Computed values

r2SCAN with spin–orbit coupling gives C16H16N2O4Zn [#13] a spin-orbit-induced spin splitting in the valence band of 0.00 meV, a VB spin-splitting coefficient α of 0.00 eV Å, a conduction band spin-splitting energy of 0.00 meV and a spin-splitting coefficient α for conduction electrons of 0.00 eV Å.

r2SCAN+rVV10 gives amorphous Sn51Ge29W20 oxide (remark: a learned potential made the glass; this method failed its lab check; its conductivities tend to be low) an Allen–Feldman κ at 100 K of 0.337 W m⁻¹ K⁻¹, an Allen–Feldman κ at 150 K of 0.438 W m⁻¹ K⁻¹, an Allen–Feldman κ at 200 K of 0.506 W m⁻¹ K⁻¹, an Allen–Feldman κ at 250 K of 0.554 W m⁻¹ K⁻¹, an Allen–Feldman κ at 400 K of 0.635 W m⁻¹ K⁻¹ and an Allen–Feldman κ at 500 K of 0.662 W m⁻¹ K⁻¹.

r²SCAN predicts that Y5O4F7 [#5] has a cell volume per atom of 13.0 Å³/atom.

r²SCAN predicts that Sr5Ge2 [C2/c] has a bulk modulus B_0 of 23 GPa.